PET-OMat-S (machine-learned potential) run on YInW2O8 (P-3m1) finished: unit cell volume (12 atoms) = 245.3 Å³
rev-vdW-DF2 run on monoclinic BeCN2 (No. 9) finished: unit cell volume = 145.8 Å³, number of atoms in the cell = 16
PBEsol run on trigonal In2Ga3Al3P8 (No. 156) finished: conventional cell volume = 344.0 Å³, number of formula units Z = 1
PBEsol run on orthorhombic Rb4AgPbBi2 (No. 28) finished: unit cell volume = 651.5 Å³, number of atoms in the cell = 16
MACE-MPA-0 (machine-learned potential) run on Ta2Ti3 (C2/m) (remark: doubtful: it relaxed to a cell whose proportions differ from the given one's by over 8%) finished: volume of the unit cell = 175.7 Å³, number of formula units Z = 2, volume per atom = 17.57 Å³
r2SCAN+D3(BJ) run on orthorhombic dibarium silicide (No. 62) finished: cell volume (12 atoms) = 453.0 Å³
HSE06 run on orthorhombic calcium titanate (No. 62) finished: unit-cell volume = 221.5 Å³, number of formula units Z = 4, volume per atom = 11.07 Å³
r2SCAN run on rhombohedral Rb3K2HgSb2 (No. 166) finished: unit-cell volume (hexagonal axes) = 1012 Å³, number of formula units Z = 3
r2SCAN run on monoclinic NaMnI4 (No. 9) finished: unit cell volume = 922.1 Å³, number of atoms in the cell = 24
r2SCAN+rVV10 run on monoclinic Mn2NbS6 (No. 12) finished: volume of the unit cell = 340.0 Å³, number of formula units Z = 2
PBEsol run on tetragonal Mn2Pd5Cu (No. 139) finished: unit-cell volume = 223.0 Å³, number of formula units Z = 2
HSE06 run on rhombohedral MgIn2TiO6 (No. 146) finished: unit cell volume (hexagonal axes) = 340.1 Å³, number of formula units Z = 3
r2SCAN run on rhombohedral GaRhO3 (No. 148) finished: unit cell volume (hexagonal axes) = 305.7 Å³, number of atoms in the cell = 30
PBE run on orthorhombic PtZnSn8 (No. 21) finished: volume of the conventional unit cell = 511.0 Å³, number of formula units Z = 2
r2SCAN+D4 run on trigonal thorium nitride fluoride (No. 164) finished: unit cell volume = 193.4 Å³, number of formula units Z = 4, volume per atom = 16.12 Å³
SevenNet-l3i5 (machine-learned potential) run on hexagonal Hf3Zr3CoBi2 (No. 189) finished: unit cell volume (Z = 1) = 197.9 Å³
SevenNet-l3i5 (machine-learned potential) run on monoclinic Mg4Ce2PtCu (No. 6) finished: unit cell volume = 182.2 Å³, number of formula units Z = 1, volume per atom = 22.78 Å³
r2SCAN+rVV10 run on cubic Bi5S8 (No. 216) finished: unit cell volume = 1544 Å³, number of formula units Z = 4, volume per atom = 29.70 Å³
LDA run on tetragonal MgGe3O4 (No. 99) finished: cell volume V = 111.8 Å³, number of atoms in the cell = 8, volume per atom = 13.97 Å³
PBEsol run on PbFCl-type lanthanum fluorosulfide finished: cell volume (6 atoms) = 110.5 Å³
r2SCAN run on MoGe2 (Pnma) finished: volume of the conventional unit cell = 188.5 Å³, number of formula units Z = 4
r2SCAN+rVV10 run on rhombohedral NaAcTe2 (No. 166) finished: unit cell volume (hexagonal axes, 12 atoms) = 435.7 Å³
PET-OMat-S (machine-learned potential) run on orthorhombic NaTaS3 (No. 38) finished: unit cell volume = 235.6 Å³, number of formula units Z = 2
r2SCAN run on orthorhombic MgNb5Ru6 (No. 71) finished: volume of the unit cell = 372.7 Å³, number of formula units Z = 2
r2SCAN run on CrB-type YGe (No. 63) finished: unit cell volume (Z = 4) = 181.8 Å³
r2SCAN run on monoclinic InAlPSb (No. 11) finished: unit-cell volume = 184.3 Å³, number of formula units Z = 2
LDA run on trigonal platinum disulfide (No. 164) finished: cell volume (3 atoms) = 49.05 Å³
r2SCAN run on w-indium nitride finished: unit cell volume (Z = 2) = 62.56 Å³, volume per atom = 15.64 Å³
r2SCAN+rVV10 run on monoclinic In3Te4Br (No. 9) finished: cell volume V = 1162 Å³, number of formula units Z = 4
PBE run on rhombohedral Ag2Cu2Al (No. 160) finished: unit-cell volume (hexagonal axes) = 227.9 Å³, number of formula units Z = 3, volume per atom = 15.20 Å³
HSE06+D3 run on monoclinic C10H8N6 (No. 14) finished: volume of the conventional unit cell (Z = 2) = 479.2 Å³, volume per atom = 9.984 Å³
PBE run on trigonal Ga2AsSb (No. 156) finished: unit cell volume = 107.5 Å³, number of atoms in the cell = 4, volume per atom = 26.87 Å³